First-principles data

According to r2SCAN with HSE06 band edges, an O-on-F antisite defect (O_F) in Rb₂MoO₂F₄ (Ama2, no. 40) (Wyckoff position 4b at (0.25, 0.02, 0.46), most favourable chemical potential limit for the defect) (remark: further charges may be stable) has a formation energy with Fermi level at valence band top (charge 0) of 1.68 eV and a formation energy with Fermi level at valence band top (charge -1) of 3.94 eV.
At the r2SCAN+U and HSE06 level, BaMgNiF6 (P-31c) shows an electronic permittivity of 2.08, an ionic permittivity of 4.77, a refractive index of 1.44, a birefringence of 0.003, a reflectance below the gap of 0.033 and an electronic polarisability of 8.54 Å³ per formula unit.
According to r2SCAN meta-GGA, FeRh₅In₄ (P4/mmm, no. 123) has a field gradient Vzz (Fe) of 2.70 ×10²¹ V/m² and a field gradient's asymmetry (Fe) of 0.00.
At the r2SCAN meta-GGA level, Ru₂SeS₃ (P2₁, no. 4) shows an energy above hull of 25 meV/atom, a cohesive energy of 4.63 eV/atom and a density of 6.69 g/cm³.
At the r2SCAN meta-GGA level, the (111) surface of Cr5B3 (I4/mcm) (no spin) shows a surface energy of 3.84 J/m².
According to r2SCAN meta-GGA, Ba₂SrSi₆O₁₂N₂ (P-3, no. 147) has an elastic constant (C15) of -9.3 GPa.
At the r2SCAN meta-GGA level, WAl₄ (Cm, no. 8) (remark: metallic, and in good metals electrons carry most of the heat) shows a bulk over shear modulus of 1.49, a longitudinal sound speed of 6.24 km/s, a transverse sound speed of 3.71 km/s, a mean sound speed of 4.11 km/s, a Debye temperature of 487 K and a minimum lattice thermal conductivity of 1.2 W/(m K).
At the LAK level, Ni5InAs (P4/mmm) (remark: doubtful: it includes the strain energy of another functional's geometry) shows a formation energy of -0.09 eV per atom.
According to r2SCAN meta-GGA, amorphous Co–Cr–B (74 at.% Co, 5 at.% Cr and 21 at.% B) (remark: a learned potential made the glass; this method failed its lab check) has a vibrational thermal conductivity at 300 K of 0.93 W/(m K).
According to r2SCAN+rVV10, Hg₂PCl₂ (C2/m, no. 12) (remark: without LO-TO splitting) has a highest zone-center phonon of 477 cm⁻¹.
At the r2SCAN+rVV10 level, PbSbF₇ (P-1, no. 2) shows a mean phonon frequency (Pb) of 70 cm-1, a mean phonon frequency (Sb) of 248 cm-1 and a mean phonon frequency (F) of 312 cm-1.
At the r2SCAN + spin-orbit coupling level, holes in Al2S3 (I41/amd) shows a Seebeck coefficient at 900 K (doping 1e+18 per cm³) of 701 μV/K, a Seebeck coefficient at 900 K (doping 1e+19 per cm³) of 503 μV/K, a Seebeck coefficient at 900 K (doping 1e+20 per cm³) of 303 μV/K and a Seebeck coefficient at 900 K (doping 1e+21 per cm³) of 92 μV/K.
According to HSE06 hybrid DFT, HfMoSi₂C₄ (P3m1, no. 156) has an elastic constant C33 of 411.0 GPa, an elastic constant C44 of 1.72 GPa and a Poisson's ratio (Hill average) of 0.416.
At the r2SCAN+rVV10 level, the (116) CsAu₂Cd₂ surface (I4/mmm, no. 139) shows a surface energy of 0.54 J/m².
At the HSE06 hybrid DFT level, a H interstitial defect (Hᵢ) in CaMgSe₂ (R-3m, no. 166) shows a transition level above valence band (+1/-1) of 1.70 eV and a transition level below conduction band (+1/-1) of 1.67 eV.
According to r2SCAN meta-GGA, Ti4GeC2S (P-6m2) has a nearest neighbours (Ti–C) of 2.13 Å, a nearest neighbours (Ti–S) of 2.49 Å and a nearest neighbours (Ti–Ge) of 2.75 Å.
According to HSE06 hybrid DFT, GaAlBAs₃ (Imm2, no. 44) (remark: without LO-TO splitting) has a highest zone-center phonon of 603 cm⁻¹.
According to r2SCAN meta-GGA, NbFeGa (P-62m) has a calculated band gap of 0.00 eV.
According to HSE06 hybrid DFT, Rb₄IrF₁₀ (I4/m, no. 87) has a sizes of the largest moments within atomic spheres (F) of 0.28 μB and a sizes of the largest moments within atomic spheres (Ir) of 0.25 μB.
At the r2SCAN+U level, iron oxyfluoride (FeOF) (P2₁/c, no. 14) shows a shear modulus of 49.1 GPa, a Young's modulus of 130 GPa, a Poisson ratio of 0.33, a density of 4.58 g/cm³, a hydrostatic bulk modulus of 118 GPa and a universal anisotropy index of 0.93. Measurements on FeOF (rutile, P42/mnm) find a density of 4.56 g/cm³ (X-ray density, X-ray cell).
According to r2SCAN+rVV10 with HSE06 band edges, Pm-3m SmRh(110) on I41/amd HfSiO4(110) (remark: this method failed a lab check: a barrier's change between two metals on one substrate; 4f levels left out) has an electron barrier of 2.32 eV and a hole barrier of 4.97 eV.
At the r2SCAN with HSE06 band edges level, a TiSi₂/CdSe (0001) Schottky junction (remark: this method failed a lab check: a barrier's change between two contacts on one III–V crystal; this method failed a lab check: a barrier's change between two nitrides or other such compounds on Si or Ge) shows an electron barrier of -0.182 eV and a hole barrier of 1.60 eV.
At the r2SCAN meta-GGA level, BaAgCrSe₃ (P2₁/m, no. 11) shows an elastic constant (C46) of -2.0 GPa.
According to r2SCAN+U, olivine-type nickel(III) phosphate has a site moments (Ni) of 1.30 μB.
At the r2SCAN meta-GGA level, CaBiVO₅ (P-1, no. 2) shows an elastic constant (C45) of -21.0 GPa, an elastic constant (C46) of 3.9 GPa and an elastic constant (C56) of -7.3 GPa.
According to r2SCAN meta-GGA, TiAl₅ (P6₃22, no. 182) has a density of 3.17 g/cm³, an energy above competing phases of 89 meV/atom, a cohesive energy of 3.98 eV/atom and a states at Fermi level of 0.40 per eV per atom.
According to HSE06 hybrid DFT, Cu substituting for Cd in CdInPS (R3m) (1 in 7) has a calculated widest gap near the Fermi level of 1.530 eV and a calculated gap between filled and empty levels of 0.000 eV.
At the r2SCAN+rVV10 level, Cs₃KCd₂Cl₈ (P-3m1, no. 164) shows an electrons per atom (filled shells, Cs 5p) of 6.0, a band centre from the valence band top (filled shells, Cs 5p) of -6.10 eV, an electrons per atom (filled shells, K 3p) of 6.0, a band centre from the valence band top (filled shells, K 3p) of -10.98 eV, an electrons per atom (filled shells, Cd 4d) of 10 and a band centre from the valence band top (filled shells, Cd 4d) of -6.26 eV.
At the r2SCAN+rVV10 level, SrPd₂ (100) [Fd-3m] deposited on Bi (0001) [R-3m] shows a work of separation of 1.50 J/m², a shortest distance across of 2.69 Å and a contact potential of -0.28 eV.
According to r2SCAN meta-GGA, Ba2AgCu2 (R-3m) has a volume of 33.4 Å³ per atom.
At the r2SCAN meta-GGA level, HfZrSb (I4/mmm, no. 139) shows a shear modulus of 37 GPa and a Young's modulus of 102 GPa.
According to r2SCAN meta-GGA, Tl₃Cr₂Cl₇ (I4/mmm, no. 139) has a Curie temperature of 388 K, a mean field temperature of 703 K, a Curie Weiss temperature of 703 K and a magnon bandwidth of 177 meV.